{"compound": "beryllium metaphosphate", "space_group": "P21/c", "method": "r²SCAN", "electron band mass [mₑ]": 0.57}
{"compound": "V2CoRhGe2", "space_group": "Pm", "method": "r²SCAN", "G [GPa]": 78.9, "E-modulus [GPa]": 208, "Poisson ratio (ν)": 0.32, "density [g/cm3]": 7.66, "bulk modulus [GPa]": 189, "elastic anisotropy (universal index)": 0.14}
{"compound": "PdAu7", "space_group": "Fm-3m", "method": "MACE-MPA-0 (machine-learned potential)", "longitudinal sound velocity v_l (polycrystalline) [km/s]": 3.168, "transverse wave speed c_T in a polycrystalline solid [km/s]": 1.226, "elastic Debye temperature θ_D [K]": 158.8}
{"compound": "CdGa4As4S", "space_group": "R3m", "method": "HSE06 with spin-orbit coupling where it matters, over all directions", "electron band mass [mₑ]": 0.08}
{"compound": "Ag(111) coating on litharge-type PbO(001)", "method": "r2SCAN+rVV10", "remark": "this method failed a lab check: a work of adhesion's change between two substrates", "separation work [J/m²]": 0.580, "adhesion work (no more than twice the surface energy of the metal) [J/m²]": 0.581, "contact angle θ [°]": 122}
{"compound": "BaZnPF", "space_group": "P4/nmm", "method": "r²SCAN", "number of electrons in occupied 2p states per F atom": 5.7, "normalized first moment of the occupied F 2p projected density of states about the VBM [eV]": -5.39}
{"compound": "LiAsF6·3H2O", "space_group": "P63mc", "method": "r2SCAN+rVV10 and r2SCAN", "ν of the strongest IR band [cm⁻¹]": 428, "infrared intensity I_IR of the strongest IR-active phonon [km/mol]": 1145, "total infrared absorption intensity [km/mol]": 6084, "maximum polar LO phonon wavenumber [cm⁻¹]": 3809}
{"compound": "Ga3Am(BO3)4", "space_group": "C2", "method": "r²SCAN", "net magnetization [μB per atom]": 0.30}
{"compound": "PbHg2ZnS4", "space_group": "R3m", "method": "TPSS", "computed minimum direct band gap [eV]": 0.605}
{"compound": "CaBiS3", "space_group": "C2/m", "method": "HSE", "remark": "without LO-TO splitting", "highest phonon wavenumber at q = 0 (without LO–TO splitting) [cm⁻¹]": 453}
{"compound": "SrIn2NpF8", "space_group": "Pmmm", "method": "r²SCAN", "effective valence band density of states (300 K) [cm⁻³]": 1.9e+19, "energy separation to the next valence band of the same spin [eV]": 0.41, "energy distance to the opposite-spin VBM [eV]": 0.16}
{"compound": "P63/m Si3N4(10-10) on C2/m As2Te3(001)", "method": "r2SCAN+rVV10 with HSE06 band edges", "VBO (film − the substrate) [eV]": -2.17, "CBO (film − the substrate) [eV]": 2.96}
{"compound": "CaTa6O12", "space_group": "Imm2", "method": "r²SCAN", "width of the hyperbolic energy window [eV]": 0.06, "chroma C*": 6, "L* value": 53, "CIELAB a*": -6, "CIE 1976 colour parameter b*": 1, "smallest eigenvalue of the plasma frequency tensor [eV]": 1.04}
{"compound": "Ag2VI3O11", "space_group": "Pbca", "system": "on the r2SCAN+rVV10 structure", "method": "r2SCAN with spin-orbit coupling", "computed band gap [eV]": 0.92}
{"compound": "indium monosulfide", "space_group": "P63/mmc", "method": "r2SCAN+rVV10", "depth of the monolayer conduction band minimum below the vacuum level [eV]": 4.36, "layer height h from lowest to highest nucleus [angstrom]": 5.15, "monolayer strain on release from the crystal [%]": -0.3, "bulk interlayer spacing [angstrom]": 8.11, "shortest interlayer contact [angstrom]": 3.72}
{"compound": "Sc1.875Al0.125Te3", "space_group": "Fddd", "system": "random substitutional alloy", "method": "HSE", "E_c(k) − E_VBM at zone-boundary k = (0, 1, 0) [eV]": 0.69, "conduction band edge near k = (0.79, 0, 0) relative to the VBM [eV]": 0.92}
{"compound": "Hf2Al", "space_group": "I4/mmm", "method": "GGA-PBEsol", "N(E) within ~0.2 eV of E_F [states/eV per atom]": 0.451, "⟨v_F⟩ [10⁵ m/s]": 5.280, "Voigt–Reuss–Hill shear modulus [GPa]": 45.92, "isotropic Young's modulus in the Voigt–Reuss–Hill (VRH) scheme [GPa]": 121.9, "elastic constant C11 [GPa]": 149.3, "elastic constant C12 [GPa]": 89.23}
{"compound": "TaNiGa", "space_group": "F-43m", "system": "temperature: 300", "method": "Boltzmann equation in PET-MAD, on a structure that the potential relaxed and DFT didn't", "MLIP-BTE ⟨κ_lat⟩ at 300 K [W/m·K]": 20.35, "lattice contribution to the thermal conductivity at 300 K, maximum over all directions (Boltzmann transport, machine-learnt potential) [W/m·K]": 20.35, "min. principal κ_L (300 K, BTE, MLIP) [W/m·K]": 20.35, "highest-to-lowest directional ratio of lattice thermal conductivity κ_l at 300 K obtained by solving the BTE with a machine learning potential (MLP)": 1.00, "isotropic average of κ_l at 300 K in the absence of isotopic disorder (MLFF-based Boltzmann transport calculation) [W/m·K]": 20.58, "mode-averaged relative phonon linewidth ⟨Γ/ω⟩ (MLFF + BTE, 300 K) [%]": 0.60}
{"compound": "Cd5HgS4Se2", "space_group": "P3m1", "system": "point defect Bi(Hg), 1 in 4", "method": "rVV10", "computed largest spacing between adjacent energy levels near the Fermi level [eV]": 0.536, "computed E_gap (HOMO-LUMO) [eV]": 0.000}
{"compound": "MnOsSb2O6", "space_group": "P21/c", "method": "r2SCAN+U", "⟨q_Bader⟩(Mn) [e]": 1.56, "⟨q_Bader⟩(Os) [e]": 1.94, "⟨q_Bader⟩(Sb) [e]": 1.94, "⟨q_Bader⟩(O) [e]": -1.23}
{"compound": "Ca3In3S3ICl2", "space_group": "Cm", "method": "rVV10", "directional harmonic mean hole mass ⟨1/m_h*⟩⁻¹ [mₑ]": 0.605, "Voigt–Reuss–Hill shear modulus [GPa]": 10.85, "isotropic Young's modulus in the Voigt–Reuss–Hill (VRH) scheme [GPa]": 27.84, "highest phonon frequency at q = 0 for the cell used in the calculation [cm⁻¹]": 252.6, "E_mix (ref. CaInSCl and CaInSI, both R3m) [meV/atom]": 3.702, "Hill-averaged Poisson ratio": 0.282}
{"compound": "La2Y2O4TeSe", "space_group": "Amm2", "system": "+2% biaxial strain in the (001) plane", "method": "r²SCAN", "lowest Γ-point phonon frequency excluding acoustic modes (imaginary reported as negative) [cm⁻¹]": 44.80, "mean electronic dielectric constant ε_∞": 5.913, "polarization-averaged long-wavelength refractive index": 2.432}
{"compound": "Hf3Hg4C2", "space_group": "P-3m1", "method": "r²SCAN", "density [g/cm3]": 13.74, "atomization energy per atom [eV/atom]": 4.57, "total density of states (TDOS) at E_F [per eV per atom]": 0.547}
{"compound": "CaLaBiTe", "space_group": "R3m", "method": "r2SCAN+rVV10", "incompressibility [GPa]": 44}